According to r2SCAN+rVV10, tetragonal In<sub>2</sub>Se<sub>2</sub>S in I4<sub>1</sub>md has a bulk modulus (K) of 19.6 GPa.